DFT results

With r²SCAN, we obtain for Sc4CoRu2Ga (R-3m) (remark: metallic, and in good metals electrons carry most of the heat) a bulk over shear modulus of 2.52, a longitudinal sound speed of 5.37 km/s, a transverse sound speed of 2.74 km/s, a mean sound speed of 3.07 km/s, a Debye temperature of 357 K and a minimum lattice thermal conductivity of 0.92 W/(m K).
With r²SCAN, we obtain for Ag5As (Cmmm) (remark: metallic, and in good metals electrons carry most of the heat) a bulk over shear modulus of 3.99, a longitudinal sound speed of 3.70 km/s, a transverse sound speed of 1.60 km/s, a mean sound speed of 1.81 km/s, a Debye temperature of 208 K and a minimum lattice thermal conductivity of 0.57 W/(m K).